r2SCAN+rVV10 predicts that the (10-1) surface of ZnBa2SbP [No. 11] (Sb-terminated, with Ba beneath) has a calculated E_g(surface) of 0.63 eV.
r2SCAN predicts that the (0001) surface of Bi2BaO6 [No. 162] (terminated by a half-occupied layer of Ba, with 3 O beneath) has a calculated E_g(surface) of 1.79 eV.
r2SCAN+U predicts that the (110) surface of AlFeF5 [No. 71] (terminated by a half-occupied layer of F, with F and FeAlF2 beneath) has a calculated E_g(surface) of 3.17 eV.
r2SCAN predicts that the (31-1) surface of HfCu2Sr2S5 [No. 12] (Cu-terminated, with SrS beneath) has a calculated E_g(surface) of 0.40 eV.